Formula, Symmetry, Case, Method, Remark, Result
Ca3Co2Ge7, Cmmm, -, DFT (r2SCAN), -, interband ε2 (0.5 eV) 89; interband ε2 (0.75 eV) 41; interband ε2 (1 eV) 38; interband ε2 (1.25 eV) 31; interband ε2 (1.5 eV) 21; interband ε2 (2 eV) 15
barium disilicate, C2/c, H at an interstitial site, r²SCAN with HSE06 band edges, -, transition level above valence band (+1/-1) 4.40 eV; transition level below conduction band (+1/-1) 2.18 eV
chalcopyrite AgInS2, I-42d, "N on S's site, in the growth that favours it most", r²SCAN with HSE06 band edges, -, formation energy with Fermi level at valence band top (charge +1) 3.88 eV; formation energy with Fermi level at valence band top (charge 0) 3.52 eV; formation energy with Fermi level at valence band top (charge -1) 4.26 eV
Hg3SiS2F6, P-3m1, -, r²SCAN+rVV10, -, "electrons per atom (filled shells, F 2p) 5.7; band centre from the valence band top (filled shells, F 2p) -1.98 eV"
Ca3Ta3WN8, R-3m, -, DFT (r2SCAN), -, colour CIELAB (L*) 58; colour CIELAB (a*) -8; colour CIELAB (b*) -9; colour CIELAB (C*) 12
Ca2Rh4Ga3Ge, P-4m2, -, DFT (r2SCAN), -, volume 18.1 Å³/atom
Mo5CrGa2, P-4m2, -, DFT (r2SCAN), -, mean field temperature 306 K; Curie Weiss temperature 306 K; magnon bandwidth 170 meV
ScIn2, I41/amd, -, DFT (r2SCAN), -, mean Bader basin volume (Sc) 13.4 Å³; mean Bader basin volume (In) 27.2 Å³
TiMnCo, Imma, -, DFT (r2SCAN), -, unscreened plasma energy of free electrons 3.39 eV; least unscreened plasma energy over polarisations 3.11 eV; lowest plasmon 9.38 eV; plasmonic quality −ε1/ε2 at 633 nm 0.02; sunlight absorbed by an opaque piece 40 %; daylight through a 10 nm film 17 %
SrCuScSeS2, Cmcm, -, hybrid DFT (HSE06), -, theoretical band gap 1.72 eV
BaZn2(AsO4)2, R-3, at 300 K, DFT (r2SCAN), -, median speed (heat carriers along the best direction) 1.9 km/s; median lifetime (heat carriers along the best direction) 6.0 ps
PtPd2Ni5, Pmm2, "neutral Ni vacancy defect (site 4 of 5), supercell size: 32 atoms, reference: pure elements", DFT (r2SCAN), -, defect formation energy 0.94 eV
Zr4NbC4 (001), I4/m, Zr4NbC4 termination above Zr4NbC4, DFT (r2SCAN), -, surface energy 1.71 J/m2
C14H11ClF3N, P-1, -, r²SCAN+rVV10, -, energy above hull 221 meV/atom; cohesive energy 5.05 eV/atom; density 1.56 g/cm³
MoP2O7, P21/c, -, r²SCAN+U, -, mean Bader basin volume (Mo) 10.6 Å³; mean Bader basin volume (P) 2.8 Å³; mean Bader basin volume (O) 16.1 Å³
Sc2ZrNi4Si4, Immm, -, DFT (r2SCAN), -, interband ε2 (0.5 eV) 32; interband ε2 (0.75 eV) 24; interband ε2 (1 eV) 28; interband ε2 (1.25 eV) 29; interband ε2 (1.5 eV) 24; interband ε2 (2 eV) 20
NiCu2Sn4 (001), C2/m, thickness t = 5.1 Å, BEEF-vdW, doubtful, work function 4.44 eV
Bi3WO7, C2, -, r²SCAN+U, -, "sizes of spin moments (with spin-orbit coupling, W) 0.37 μB"
Hg2Be3S4Se, I-4m2, -, PET-MAD-S 1.6 (machine-learned potential), -, elastic constant C44 44.08 GPa; Poisson's ratio (Hill average) 0.291; longitudinal speed of sound in a polycrystal 4.739 km/s; transverse speed of sound in a polycrystal 2.570 km/s; elastic Debye temperature 319.8 K
Cu3Ag, P4/mmm, -, DFT (r2SCAN), -, shear modulus 44.2 GPa; Young's modulus 120 GPa; Poisson ratio 0.36; density 9.57 g/cm³; hydrostatic bulk modulus 141 GPa; universal anisotropy index 2.2
Ba3HfTiSnO9, P3m1, -, vdW-DF-cx, -, energy of formation -3.19 eV/atom
amorphous Sb53Ge14Se33, -, -, r²SCAN+rVV10, a learned potential made the glass, density 5.54 g/cm³
La3Ni8Ag, R3m, -, DFT (r2SCAN), -, states at the Fermi level per eV per atom of its element (La 5d) 0.32; states at the Fermi level per eV per atom of its element (La 4f) 0.033; states at the Fermi level per eV per atom of its element (Ni 3d) 0.57; states at the Fermi level per eV per atom of its element (Ag 4d) 0.024
LaPtSbO6, P-31m, -, DFT-PBEsol, -, energy of formation -1.83 eV/atom
PrNiGe2, Cmcm, -, DFT (r2SCAN), -, states at the Fermi level per eV per atom of its element (Pr 5d) 0.51; states at the Fermi level per eV per atom of its element (Ni 3d) 0.53; states at the Fermi level per eV per atom of its element (Ge 4s) 0.049; states at the Fermi level per eV per atom of its element (Ge 4p) 0.24
Na6MnO4, P63mc, -, r²SCAN+U, without LO-TO splitting, top optical phonon 527 cm-1
hexagonal PtSn(10-10)/cubic CaO(100), -, -, r²SCAN+rVV10, this method failed a lab check: work of separation, work of separation 0.74 J/m²
RbYTe2, P63/mmc, valence-band holes, r²SCAN with spin–orbit coupling, -, Seebeck coefficient at 300 K (doping 1e+18 per cm³) 463 μV/K; Seebeck coefficient at 300 K (doping 1e+19 per cm³) 267 μV/K; Seebeck coefficient at 300 K (doping 1e+20 per cm³) 87 μV/K; Seebeck coefficient at 300 K (doping 1e+21 per cm³) 27 μV/K
Ta3Nb2In, C2/m, -, DFT (r2SCAN), -, field gradient Vzz (In) 6.62 ×10²¹ V/m²; field gradient's asymmetry (In) 0.40; quadrupole coupling size (In) 124 MHz; highest NQR line (In) 20.3 MHz
Ag3SeF8, C222, -, DFT (r2SCAN), has imaginary modes, most imaginary phonon frequency -166 cm-1
CuCoMnTe3, P21/m, -, r²SCAN+rVV10, -, layer thickness between outermost nuclei 3.73 Å; layer spacing in the crystal 6.85 Å; shortest contact between layers 3.84 Å
ZrSiC2, Pmn21, -, DFT-PBEsol, -, energy of formation -0.21 eV/atom